Calculated properties

| formula | space group | system | functional | electronic specific heat coefficient C_el/T [mJ/(mol K²)] |
|---|---|---|---|---|
| Co₂AgSi₄ | R3̄m | - | PBEsol+DMFT | 7.707 |
| ZrMn₄Cu | F4̄3m | - | PBEsol+DMFT | 25.662 |
| ScNiGa | P6₃/mmc | - | PBEsol+DMFT | 4.188 |
| MoAl4 | I4/m | - | PBEsol+DMFT | 8.010 |
| Hf2MoPd | Fm-3m | - | PBEsol+DMFT | 4.184 |
| Co8Au | I4/mmm | (001) surface, 3.5 Å film | PBEsol+DMFT | 475.29 |
| TiWAl | I4mm | - | PBEsol+DMFT | 8.934 |
| Co₂CuAl₄ (101) surface | I4/mmm | film 11.0 angstroms in thickness | PBEsol+DMFT | 39.718 |
| Ta2CrFeRu2 | C2/m | +4.5% uniaxial strain along [100] | PBEsol+DMFT | 27.780 |
| VO (vanadium monoxide) | - | thin (112̄0)-oriented layer, ~9 Å thick, outermost O replaced by S | PBEsol+DMFT | 5.314 |
| NbW3S8 | R-3m | - | PBEsol+DMFT | 7.03 |
| RhCo₄ (101) surface | I4/mmm | film 10.1 angstroms in thickness | PBEsol+DMFT | 78.40 |
| RuPt₃Ni₂ | P3m1 | using the RuCo₃Ni₂ cell parameters | PBEsol+DMFT | 29.724 |
| V₂WFe₂ | R3̄m | - | PBEsol+DMFT | 60.85 |
| VIrCoAl (110) surface | F4̄3m | film 8.3 angstroms in thickness | PBEsol+DMFT | 13.212 |
| Ca₂CrP₃ | P1̄ | -3% biaxial strain parallel to (001) | PBEsol+DMFT | 8.592 |